First-principles data

Compound & Symmetry & System & Functional & Binding energy (BE) of one additional F atom [eV] & ΔV_rel(F_i) [Å^3] & Change in total magnetization of the cell upon insertion of one F atom [μ_B] \\
\hline
L12 MnNi3 & Pm-3m & fluorine interstitial & DFT (r2SCAN) & -0.71 & 15.3 & 1.76 \\